Computed values

La₅Mg₂Sn [I4/mmm, tetragonal] by DFT-r2SCAN -> formation energy from the elements -0.25 eV/atom
Cu2CdSiS4 [I-42m] by r2SCANh -> formation energy from the elements -0.69 eV/atom
Fr₃Os₂O₈ [R3̄m, rhombohedral] by DFT-r2SCAN -> formation energy from the elements -1.45 eV/atom
ScSnSbS₅ [P1̄, triclinic] by r2SCAN+rVV10 -> formation energy from the elements -0.91 eV/atom
TaRh2Al [Fm-3m] by BLYP -> formation energy from the elements -0.68 eV/atom
MgZn₃Ge₂O₈ [Cm, monoclinic] by DFT-PBEsol -> formation energy from the elements -1.70 eV/atom
IrSi₂ [Fm3̄m, cubic] by DFT-r2SCAN -> formation energy from the elements -0.53 eV/atom
Cs2MgSn3Se8 [P212121] by DFT-PBEsol -> formation energy from the elements -0.72 eV/atom
LaHg3Al [I4mm] by DFT-HSE06 -> formation energy from the elements -0.44 eV/atom
CsCdTlF₄ [I4mm, tetragonal] by DFT-r2SCAN -> formation energy from the elements -2.45 eV/atom
ZrTiRu [Cmcm, orthorhombic] by DFT-r2SCAN -> formation energy from the elements -0.51 eV/atom
alpha-Sr2CrO4 [I4/mmm] by DFT-r2SCAN -> formation energy from the elements -2.81 eV/atom